Q: What does HSE06+SOC give for silver metagermanate [Cmc21]?
A: The undoped conductivity over relaxation time (600 K) is 6.1e-05 ×10¹⁸ per Ω m s and the undoped conductivity over relaxation time (900 K) is 0.0057 ×10¹⁸ per Ω m s.

Q: What does r2SCAN+rVV10 give for PbTe2 [Pa-3] (at 300 K)?
A: The frequency below which heat is carried (50%) is 38 cm-1 and the frequency below which heat is carried (90%) is 80 cm-1.